Simulation summary

| Crystal | Symmetry | Case | Functional | Result |
|---|---|---|---|---|
| UPbF₆ | Cmme, orthorhombic | - | r²SCAN+U | electron density of states mass 18 m_e; effective density of conduction states at 300 K 2e+21 per cm³; distance to the next conduction band of its spin 0.00 eV; hole density of states mass 21 m_e; effective density of valence states at 300 K 2.5e+21 per cm³; distance to the next valence band of its spin 0.28 eV |
| Be2Zr | P6/mmm | - | HISS | calculated band gap 0.0 eV |
| CdZnNa₂As₂ | P4̄m2, tetragonal | - | PET-OMat-S (machine-learned potential) | formation energy -0.4 eV per atom |
| VGaBr₄ | C2/m, monoclinic | - | r²SCAN+U+rVV10 | electron mass (along b) 0.96 m_e; electron mass (along a) 1.6 m_e |
| Hf₄Ca₄O₁₁ | Pm, monoclinic | at 300 K | DFT (r2SCAN) | frequency below which heat is carried in 100 nm grains (50%) 67 cm-1; frequency below which heat is carried in 100 nm grains (90%) 295 cm-1 |
| SnLiNaO₃ | C2/m, monoclinic | - | r²SCAN shifted to the HSE06 gap | refractive index at 589 nm (perpendicular to the ab plane) 1.77; refractive index at 589 nm (along a) 1.82; refractive index at 589 nm (along b) 1.83 |
| KAsO3 | P-1 | - | DFT (r2SCAN) | electrons per atom (filled shells, K 3p) 6.0; band centre from the valence band top (filled shells, K 3p) -10.38 eV; electrons per atom (filled shells, As 4s) 0.5; band centre from the valence band top (filled shells, As 4s) -8.07 eV; electrons per atom (filled shells, As 4p) 1.3; band centre from the valence band top (filled shells, As 4p) -4.17 eV |
| Li₂GeSe₃ | Cm, monoclinic | - | MACE-MPA-0 (machine-learned potential) | formation energy -0.7 eV per atom |
| NpBa₂Li₂S₅ | C2/m, monoclinic | - | r²SCAN shifted to the HSE06 gap | refractive index at 589 nm (at 24° from a) 2.22; refractive index at 589 nm (along b) 2.33; refractive index at 589 nm (at 52° from c) 2.39 |
| FeMnBi₂O₆ | P1, triclinic | - | r²SCAN+U | net magnetic moment 0.0 μB per atom |
| Pd₁₂NiMn₃ | P4/mmm, tetragonal | - | DFT (r2SCAN) | magnetisation 0.85 T; spin polarisation at Fermi level -56 % |
| AlLa₂Sb₄ | P4̄m2, tetragonal | - | r²SCAN+rVV10 | shear modulus 34.3 GPa; Young's modulus 86.3 GPa; Poisson ratio 0.26; density 6.40 g/cm³; hydrostatic bulk modulus 58.0 GPa; universal anisotropy index 0.57 |